Calculated properties

When Zr3IrN (zirconium iridium nitride) (No. 63) is calculated with r²SCAN, the K0 is 184 GPa.
We ran r²SCAN on RhPd2Au (R-3m) and found that its K0 is 183 GPa.
We ran r²SCAN on SrFe4Sn6 (Fmm2) and found that its K0 is 67 GPa.
When La9Sb5O5 (No. 85) is calculated with r2SCAN+rVV10, the K0 is 74 GPa.
When Mg3Hf2TiZr3Pd3 (No. 35) is calculated with PBEsol (remark: doubtful: it relaxed to a cell whose proportions differ from the given one's by over 8%), the K0 is 95 GPa.
We ran MACE-MPA-0 (machine-learned potential) on TiCr2Pd9 intermetallic (No. 123) and found that its K0 is 159 GPa.
When Hf6RhSn2 intermetallic (No. 189) is calculated with r²SCAN, the K0 is 130 GPa.
We ran r2SCAN+rVV10 on Ca4Cu3Zn2P5 (calcium copper zinc phosphide) (No. 194) and found that its K0 is 81 GPa.
We ran r²SCAN on Sr2HgO2Br2 (C2/m) and found that its K0 is 44 GPa.
We ran r²SCAN on Zr3Rh2PtZn3 intermetallic (No. 189) and found that its K0 is 155 GPa.
When Ag3Ga6Al intermetallic (No. 164) is calculated with r²SCAN, the K0 is 78 GPa.
When Y2FeAuC (yttrium iron gold carbide) (No. 123) is calculated with r²SCAN, the K0 is 110 GPa.
We ran r²SCAN on GdAgOS (No. 129) and found that its K0 is 87 GPa.
We ran r²SCAN on MgIrCuGa intermetallic (No. 216) and found that its K0 is 151 GPa.
When C2H8Cl2MnN4O2 (Iba2) is calculated with r2SCAN+rVV10, the K0 is 22 GPa.
When Ni5Ge (nickel germanide) (No. 65) is calculated with r²SCAN, the K0 is 210 GPa.
When SrAg6Sn2 (P4/mmm) is calculated with r²SCAN, the K0 is 68 GPa.
When C3H5ClN2S (No. 14) is calculated with rVV10, the K0 is 16 GPa.
We ran BEEF-vdW on MgIn2S4 (Imma) and found that its K0 is 63 GPa.
When BaLaNi2Ge4 (Amm2) is calculated with r²SCAN, the K0 is 82 GPa.
When FePd2Au (P4/mmm) is calculated with r²SCAN, the K0 is 169 GPa.
We ran r²SCAN on Y3RuAl3Ge2 (P-62m) and found that its K0 is 97 GPa.
We ran r²SCAN on Sc3GaAl intermetallic (No. 63) and found that its K0 is 75 GPa.
When CaY3Ag4 intermetallic (No. 123) is calculated with r²SCAN, the K0 is 61 GPa.
We ran HSE06 on InGaAsBi (P-4m2) and found that its K0 is 49 GPa.
When Al2GeTe (No. 26) is calculated with r2SCAN+rVV10, the K0 is 57 GPa.
We ran r²SCAN on Ta2Be intermetallic (No. 140) and found that its K0 is 197 GPa.
We ran PET-MAD-S 1.6 (machine-learned potential) on BeZn3TeS3 (No. 160) and found that its K0 is 70 GPa.
We ran r²SCAN on ScZrCSe (No. 186) and found that its K0 is 141 GPa.
When LiUO3 (lithium uranium oxide) (No. 161) is calculated with r2SCAN+U, the K0 is 92 GPa.
When zincblende gallium arsenide (No. 216) is calculated with r2SCAN+rVV10, the K0 is 75 GPa. As measured, GaAs (F-43m) has a bulk modulus of 75.5 GPa (zincblende, 300 K).
We ran r²SCAN on YMgRu intermetallic (No. 189) and found that its K0 is 87 GPa.